We ran r2SCAN on monoclinic La2Zn2Ga in C2/m and found that its stiffness coefficient c11 is 88.1 GPa, its stiffness coefficient c12 is 43.2 GPa, its stiffness coefficient c13 is 25.7 GPa, its stiffness coefficient c22 is 94.6 GPa, its stiffness coefficient c23 is 30.7 GPa and its stiffness coefficient c33 is 91.9 GPa.
When NiTiWO6 in P42nm (temperature: 300, grain: 50) is calculated with HSE06 (remark: without scattering by spins), the highest principal lattice thermal conductivity at 300 K from the Peierls–Boltzmann equation with the HSE06 hybrid functional is 5.37 W/mK, the isotopically pure mean κ_L at 300 K (HSE06, BTE) is 4.70 W/mK, the a-axis lattice thermal conductivity at 300 K (BTE, HSE06) is 4.54 W/mK, the phononic thermal conductivity κ_ph parallel to the crystallographic b axis at 300 K from the BTE at the HSE06 level is 4.20 W/mK and the lattice part of the thermal conductivity parallel to c at 300 K (Boltzmann transport theory, HSE06 hybrid DFT) is 5.34 W/mK.
We ran r²SCAN+rVV10 on monoclinic La3PTe2 in C2/m and found that its average volume per atom is 31.6 Å³/atom.
When tetragonal Y2LaGaN in P4/mmm is calculated with r2SCAN, the density is 5.789 g/cc, the mean NN distance is 2.614 Å, the unit cell dimension a is 4.785 Å, the lattice parameter c is 5.016 Å and the average nearest-neighbor distance at the 2-coordinate La site is 2.508 Å.